Calculated properties

According to the study of adsorption in HSE06+D4 (starting from r2SCAN's structures), the orthorhombic Ta₄GaC₂ (130) surface (Cmcm) has a ΔE_ads of H (HSE06-D4) of -1.31 eV, a ΔE_ads of Cl (HSE06-D4) of -2.54 eV and a difference in adsorption energies ΔE_ads(H) − ΔE_ads(Cl) from D4-corrected HSE06 of 1.23 eV.